{"formula": "GeSi4Se6", "sg": "F-43m", "xc": "DFT (r2SCAN)", "volume per atom [A^3/atom]": 27.5}
{"formula": "TaIrAl2", "sg": "P4/mmm", "xc": "DFT (r2SCAN)", "mean Ta Bader volume [Å3]": 20.1, "mean Ir Bader volume [Å3]": 24.7, "mean Al Bader volume [Å3]": 7.5}